r²SCAN+U+rVV10 run on triclinic Ge5 Mn2 O12 (P1̄) finished: unit cell volume (Z = 1) = 206.2 Å³
GGA-PBEsol run on zinc-blende ZnS finished: unit cell volume = 153.8 Å³, number of atoms in the cell = 8
r²SCAN run on monoclinic Mn3 O5 Y1 (P2₁/m) finished: volume of the unit cell (18 atoms) = 201.4 Å³
r²SCAN run on tetragonal Hf1 Ru3 Sc2 (P4/mmm) finished: conventional cell volume (6 atoms) = 98.82 Å³
PET-MAD-S 1.6 (machine-learned potential) run on orthorhombic Br1 I4 In4 Tl1 (Immm) finished: volume of the conventional unit cell = 817.7 Å³, number of atoms in the cell = 20
r²SCAN+rVV10 run on hexagonal Cs3 O3 Sb1 (P6₃) finished: conventional cell volume = 394.0 Å³, number of atoms in the cell = 14, volume per atom = 28.14 Å³
GGA-PBEsol run on cotunnite-type ThO₂ finished: cell volume (12 atoms) = 160.8 Å³
r²SCAN run on hexagonal P1 Tc1 (P6₃/mmc) finished: volume of the conventional unit cell = 56.16 Å³, number of formula units Z = 2, volume per atom = 14.04 Å³
GGA-PBEsol run on monoclinic Pt2 S4 Ta1 Te2 (C2/m) finished: unit-cell volume = 397.0 Å³, number of formula units Z = 2
BEEF-vdW run on monoclinic O7 Sb2 Te2 (C2/m) finished: cell volume V (22 atoms) = 392.3 Å³
r²SCAN run on HfCo8 (I4/mmm) finished: cell volume V = 211.1 Å³, number of formula units Z = 2
GGA-PBEsol run on AuGa2AlAs4 (I-42m) finished: unit cell volume (16 atoms) = 367.6 Å³
GGA-PBEsol run on Nb2BC (Cmcm) finished: conventional cell volume = 180.6 Å³, number of formula units Z = 4
r²SCAN+U+rVV10 run on orthorhombic Mo1 Nb1 O4 (Cmmm) finished: cell volume V (12 atoms) = 142.7 Å³, volume per atom = 11.89 Å³
rVV10 run on orthorhombic Cu1 I1 O1 (Pna2₁) finished: cell volume V = 1214 Å³, number of formula units Z = 16
r²SCAN+rVV10 run on trigonal Ra3 S8 Sb2 (P3̄m1) finished: cell volume = 386.0 Å³, number of atoms in the cell = 13
PET-MAD-S 1.6 (machine-learned potential) run on TaNbN (P4/nmm) finished: cell volume V = 78.21 Å³, number of formula units Z = 2
r²SCAN run on cubic Ni3 Sb4 Th3 (I4̄3d) finished: cell volume = 889.2 Å³, number of atoms in the cell = 40
r²SCAN run on trigonal I1 Sb1 Te1 (P3m1) finished: cell volume V (Z = 1) = 114.9 Å³
GGA-PBEsol run on monoclinic Hf1 O8 Ti3 (Cm) finished: unit cell volume = 299.3 Å³, number of formula units Z = 2
r²SCAN+rVV10 run on trigonal As1 La1 O6 Pd1 (P312) finished: volume of the unit cell = 114.3 Å³, number of formula units Z = 1, volume per atom = 12.70 Å³
PBE+D3(BJ) run on ZrSnSe4 (P2/m) finished: cell volume V (6 atoms) = 151.2 Å³
GGA-PBEsol run on monoclinic Co1 F8 Zn3 (C2/m) finished: cell volume V (24 atoms) = 276.9 Å³
r²SCAN run on tetragonal Hf4 N4 Ti1 (I4/m) finished: unit cell volume (18 atoms) = 223.9 Å³
GGA-PBE run on tetragonal Hf1 S2 Sb2 Sr1 (P4mm) finished: cell volume V (Z = 1) = 148.0 Å³
OFR2 run on monoclinic Au2 Ca1 Li2 Y1 (Cm) finished: unit cell volume = 247.6 Å³, number of formula units Z = 2
DFT-LDA run on tetragonal Hf3 Se8 Sn1 (P4̄) (remark: doubtful: it relaxed to a cell whose proportions differ from the given one's by over 8%) finished: unit cell volume (Z = 1) = 335.2 Å³
r²SCAN+rVV10 run on orthorhombic K2 Te6 Tl1 (Imm2) finished: conventional cell volume (Z = 2) = 671.9 Å³
r²SCAN run on IrCo8 (I4/mmm) finished: unit-cell volume = 204.8 Å³, number of formula units Z = 2, volume per atom = 11.38 Å³
r²SCAN run on YSn (I41/amd) finished: conventional cell volume (16 atoms) = 441.0 Å³
PBE+D3(BJ) run on orthorhombic Ge1 H2 Mg2 O5 (Imm2) finished: unit cell volume = 501.6 Å³, number of atoms in the cell = 40
r²SCAN run on orthorhombic Co1 Mn1 Ni14 (Amm2) finished: volume of the unit cell (32 atoms) = 343.0 Å³